Computed values

| crystal | symmetry | functional | remark | result |
|---|---|---|---|---|
| wurtzite BeO | - | PET-MAD-S 1.6 (machine-learned potential) | - | cell volume V 27.38 Å³; number of atoms in the cell 4 |
| KBaAu₂H₆ | C2/c, No. 15 | DFT-r2SCAN | - | cell volume V 619.6 Å³; number of atoms in the cell 40; volume per atom 15.49 Å³ |
| Cu3Sc2InO6 | C2/m | DFT-HSE06 | - | cell volume V (Z = 2) 315.0 Å³ |
| Gd₂CoIr₅Pt₄ | Immm, No. 71 | HISS | doubtful: the cell isn't fully relaxed | cell volume V (24 atoms) 414.7 Å³ |
| Si₆GeC₂Sn₃ | Cm, No. 8 | SevenNet-0 (machine-learned potential) | doubtful: it relaxed to a cell whose proportions differ from the given one's by over 8% | cell volume V (24 atoms) 461.5 Å³; volume per atom 19.23 Å³ |
| WRu2Co | P4/mmm | DFT-PBE | - | cell volume V 53.95 Å³; number of atoms in the cell 4 |
| Cu₂HfIn | Fm3̄m, No. 225 | DFT-r2SCAN | - | cell volume V (16 atoms) 256.0 Å³; volume per atom 16.00 Å³ |
| PtInSn | F4̄3m, No. 216 | DFT-r2SCAN | - | cell volume V (12 atoms) 265.7 Å³ |
| ScZrP₂ | R3̄m, No. 166 | DFT (LDA) | - | cell volume V (hexagonal axes, 12 atoms) 210.1 Å³ |
| SiO₂ | Ia3̄d, No. 230 | PET-OMAD-S (machine-learned potential) | - | cell volume V (144 atoms) 2511 Å³; volume per atom 17.44 Å³ |
| CsCl-type LaAg | Pm-3m | SCAN | - | cell volume V (2 atoms) 54.57 Å³ |
| Co₂Pd | P4/mmm, No. 123 | MACE-MPA-0 (machine-learned potential) | - | cell volume V (3 atoms) 48.71 Å³; volume per atom 16.24 Å³ |
| BaTi₂HfO₆ | R32, No. 155 | PET-OMat-S (machine-learned potential) | - | cell volume V (hexagonal axes) 377.4 Å³; number of formula units Z 3 |
| MgMnSeTe | Pmm2, No. 25 | PET-OMat-S (machine-learned potential) | not the ground state | cell volume V (Z = 1) 118.1 Å³ |
| Ba₂Al₂Sn₅ | P4/mmm, No. 123 | DFT-r2SCAN | - | cell volume V 260.3 Å³; number of formula units Z 1 |
| Cr₂F₅ | C2/c, No. 15 | DFT-r2SCAN | - | cell volume V (28 atoms) 357.3 Å³ |